Calculated properties

r2SCAN predicts that the tantalum chromium silicide TaCrSi<sub>2</sub> (Pbam, orthorhombic) has an energy above the convex hull of 59 meV atom⁻¹, a cohesive energy of the solid of 5.56 eV per atom, a total DOS at the Fermi energy of 0.55 per eV per atom, a bare Sommerfeld coefficient of 5.16 mJ/(mol K²), a D<sub>calc</sub> of 8.82 g/cm3 and a formation energy with SOC of -0.366 eV per atom. r2SCAN gives the Mn-Cu-Zn compound MnCu<sub>12</sub>Zn<sub>3</sub> (P4/mmm, tetragonal) an energy above the convex hull of 12 meV atom⁻¹, a cohesive energy of the solid of 3.45 eV per atom, a total DOS at the Fermi energy of 0.30 per eV per atom, a bare Sommerfeld coefficient of 11.2 mJ/(mol K²) and a D<sub>calc</sub> of 8.75 g/cm3. r2SCAN gives C3 Hf2 P3 Zr4 (C2/c, monoclinic) an energy above the convex hull of 68 meV atom⁻¹, a cohesive energy of the solid of 6.95 eV per atom, a total DOS at the Fermi energy of 0.41 per eV per atom, a bare Sommerfeld coefficient of 11.5 mJ/(mol K²), a D<sub>calc</sub> of 7.54 g/cm3 and a formation energy with SOC of -1.239 eV per atom. r2SCAN+rVV10 predicts that the cobalt palladium selenide CoPd<sub>2</sub>Se<sub>6</sub> (C2/m, monoclinic) has an energy above the convex hull of 52 meV atom⁻¹, a cohesive energy of the solid of 3.63 eV per atom, a total DOS at the Fermi energy of 0.27 per eV per atom, a bare Sommerfeld coefficient of 5.67 mJ/(mol K²) and a D<sub>calc</sub> of 6.62 g/cm3. r2SCAN gives the Mg-Zn-Ga compound MgZn<sub>2</sub>Ga<sub>3</sub> (R-3m, rhombohedral) an energy above the convex hull of 95 meV atom⁻¹, a cohesive energy of the solid of 2.18 eV per atom, a total DOS at the Fermi energy of 0.31 per eV per atom, a bare Sommerfeld coefficient of 4.38 mJ/(mol K²) and a D<sub>calc</sub> of 5.80 g/cm3. r2SCAN+rVV10 predicts that the lanthanum bismuth sulfide LaBiS (I4/mmm, tetragonal) has an energy above the convex hull of 9 meV atom⁻¹, a cohesive energy of the solid of 5.01 eV per atom, a total DOS at the Fermi energy of 0.09 per eV per atom, a bare Sommerfeld coefficient of 0.63 mJ/(mol K²), a D<sub>calc</sub> of 7.57 g/cm3 and a formation energy with SOC of -1.719 eV per atom. r2SCAN predicts that the Au-Mn-Al compound Au<sub>2</sub>MnAl (P4/mmm, tetragonal) has an energy above the convex hull of 14 meV atom⁻¹, a cohesive energy of the solid of 3.79 eV per atom, a total DOS at the Fermi energy of 0.28 per eV per atom, a bare Sommerfeld coefficient of 2.68 mJ/(mol K²), a D<sub>calc</sub> of 12.26 g/cm3 and a formation energy with SOC of -0.392 eV per atom. r2SCAN predicts that the tungsten boride W<sub>2</sub>B<sub>3</sub> (Imm2, orthorhombic) has an energy above the convex hull of 73 meV atom⁻¹, a cohesive energy of the solid of 7.20 eV per atom, a total DOS at the Fermi energy of 0.25 per eV per atom, a bare Sommerfeld coefficient of 2.95 mJ/(mol K²), a D<sub>calc</sub> of 13.7 g/cm3 and a formation energy with SOC of -0.275 eV per atom.